CuNi3Co6 (space group No. 38) was studied in DFT (r2SCAN) (remark: another spin order may be lower), where its net magnetic moment per formula unit equals 13.32 μB. YSbO3 (space group No. 148) was studied in r2SCAN+U, where its magnetic moment equals 0.00 μB/formula unit. IrTe2Cl (space group No. 11) was studied in r2SCAN+rVV10, where its total magnetic moment equals 0.00 μB per formula unit. VSrTl2Cl6 (space group No. 148) was studied in r2SCAN+U+rVV10, where its magnetic moment equals 0.00 μB per formula unit. Within PBEsol+SOC, Cu3Cr (space group No. 221) (remark: not the ground state; doubtful) is found to have a magnetic moment of 4.10 μB per formula unit. Pb2Ni4O9F2 (space group No. 12) was studied in DFT (r2SCAN) (remark: another spin order may be lower), where its net moment equals 5.75 μB/formula unit. CuFe3N (space group No. 221) was studied in DFT (r2SCAN), where its total spin moment equals 7.98 μB per formula unit. Within r2SCAN+rVV10, hexagonal WSi2 is found to have a total spin moment per formula unit of 0.00 μB. Within hybrid DFT (HSE06), AlCrZrC (space group No. 187) (remark: another spin order may be lower) is found to have a total magnetic moment per formula unit of 1.78 μB. AlPd5Mn2 (space group No. 55) was studied in DFT (r2SCAN), where its net magnetic moment per formula unit equals 9.32 μB. Within r2SCAN+rVV10, BiSnNa2 (space group No. 123) is found to have a magnetic moment of 0.00 μB/formula unit. Within PW91, B2 AlFe (remark: other calculations of this phase find no net moment) is found to have a net magnetic moment of 0.69 μB per formula unit.